the potassium vanadium oxide K3VO8 in I-42m, #121 was studied in LDA+U, where its conventional cell volume equals 310.6 Å³ and its number of atoms in the cell equals 24.
KAg2Cu3P2 in R-3m was studied in PBEsol, where its volume of the unit cell (hexagonal axes) equals 436.8 Å³ and its number of atoms in the cell equals 24.
intermetallic Nb3Ru4In in R-3m, #166 was studied in PBEsol, where its unit cell volume (hexagonal axes, Z = 3) equals 374.2 Å³.
intermetallic AuAg3 in C2/m, #12 was studied in PBEsol, where its cell volume V equals 133.7 Å³, its number of atoms in the cell equals 8 and its volume per atom equals 16.71 Å³.
Within PBEsol, intermetallic In4Bi in Cmce, #64 is found to have a volume of the unit cell of 579.0 Å³, a number of formula units Z of 4 and a volume per atom of 28.95 Å³.
intermetallic Sc3PdCu2Zn3 in P-62m, #189 was studied in SevenNet-0 (machine-learned potential), where its cell volume V (9 atoms) equals 151.4 Å³ and its volume per atom equals 16.82 Å³.
Within rev-vdW-DF2, SnMoS3Te in P3m1 is found to have a unit-cell volume (Z = 1) of 136.1 Å³ and a volume per atom of 22.68 Å³.
Hf5C4N in Immm, #71 was studied in MACE-MPA-0 (machine-learned potential), where its volume of the unit cell equals 246.6 Å³ and its number of formula units Z equals 2.
Within TPSS, the titanium tungsten aluminum carbide Ti3W3Al2C4 in P3m1, #156 is found to have a conventional cell volume (12 atoms) of 146.1 Å³ and a volume per atom of 12.17 Å³.
1T-PtSe2 in P-3m1, #164 was studied in LDA (remark: doubtful: it relaxed to a cell whose proportions differ from the given one's by over 8%), where its cell volume equals 57.89 Å³ and its number of formula units Z equals 1.
Within MACE-MPA-0 (machine-learned potential), intermetallic Nb2TiNi in P4mm, #99 is found to have a conventional cell volume (Z = 1) of 64.04 Å³.
Y3Sc2AlN6 in Cmmm was studied in PBEsol, where its cell volume equals 301.8 Å³ and its number of formula units Z equals 2.
the ruthenium chromium nitride RuCrN2 in P3m1, #156 was studied in PBE, where its cell volume V equals 43.92 Å³ and its number of formula units Z equals 1.
the copper sulfide Cu3S2 in P4mm, #99 was studied in PBEsol, where its unit cell volume equals 73.11 Å³ and its number of atoms in the cell equals 5.
Within PET-OMat-S (machine-learned potential), the zirconium niobium palladium antimonide ZrNbPd12Sb2 in I4/mmm, #139 is found to have a unit-cell volume (32 atoms) of 523.7 Å³.
Within SCAN+rVV10, intermetallic TiCo4Pt in F-43m, #216 (remark: doubtful) is found to have a cell volume of 286.8 Å³, a number of atoms in the cell of 24 and a volume per atom of 11.95 Å³.
Ga2SeS in P-6m2, #187 was studied in LDA, where its conventional cell volume equals 177.5 Å³, its number of formula units Z equals 2 and its volume per atom equals 22.19 Å³.
Within MACE-MPA-0 (machine-learned potential), Hf2Ru6C in Fm-3m is found to have a cell volume V (36 atoms) of 517.4 Å³ and a volume per atom of 14.37 Å³.
Within PET-OMat-S (machine-learned potential), intermetallic In2PtBi2 in C2/c, #15 is found to have a unit-cell volume (20 atoms) of 529.9 Å³.
chalcopyrite CuGaS2 was studied in r2SCAN, where its unit cell volume equals 297.3 Å³ and its number of atoms in the cell equals 16.
Co2TiGe in P63/mmc was studied in r2SCAN, where its unit-cell volume equals 104.2 Å³ and its number of atoms in the cell equals 8.
the barium copper phosphide Ba2CuP2 in Cmc21, #36 was studied in r2SCAN, where its unit cell volume (20 atoms) equals 589.3 Å³.
Be4Si2O7(OH)2 in Cmc21 was studied in vdW-DF-cx, where its unit cell volume equals 604.5 Å³ and its number of formula units Z equals 4.
Within r2SCAN+rVV10, CeIClF in R3m, #160 is found to have a volume of the unit cell (hexagonal axes) of 322.8 Å³ and a number of formula units Z of 3.